DFT results

KNa7GdGa5Ge6O24(BH4)2 in P1 | HSE06 hybrid DFT | calculated E$_g$^dir: 5.45 eV
cubic diamond (C), shear strain of +1.12% between the [001] and [110] directions | DFT-LDA | minimum optical phonon frequency ω$_{min}$ at the Γ point (imaginary modes negative): 1308 cm⁻¹ | mean electronic dielectric constant ε$_∞$: 5.768 | isotropically averaged refractive index n(λ → ∞): 2.402; vs experiment: unstrained C (diamond, Fd-3m): electronic permittivity = 5.5, refractive index = 2.42 (visible light)
WMnPd6 in P4/mmm | r2SCAN meta-GGA | volume per atom: 14.9 Å³ per atom
Si$_{0.94}$B$_{0.06}$O$_{0.251}$N$_{1.146}$ glass | r²SCAN with HSE06's shift (remark: a learned potential made the glass) | calculated Tauc gap: 4.695 eV | optical constant n at 633 nm: 1.950
Ca6Sb2PS in P21/c | r²SCAN+rVV10 | Bader volume averaged over Ca sites: 16.1 Å³ | Bader volume averaged over Sb sites: 60.3 Å³ | Bader volume averaged over P sites: 41.2 Å³ | Bader volume averaged over S sites: 36.3 Å³
RuCo$_4$Mn$_5$ in P4/mmm | r2SCAN meta-GGA | bulk elastic modulus: 200 GPa
HgCuTi$_2$ in P4/mmm | HSE06 hybrid DFT | maximum zone-centre phonon frequency ω$_{max}$ of the modelled cell: 289.9 cm⁻¹
β-Ta$_2$H | r2SCAN meta-GGA | E$_{form}$: -0.19 eV atom⁻¹; vs experiment: Ta2H (phase not stated): formation enthalpy = -32.6 kJ/mol (single crystal, 298 K)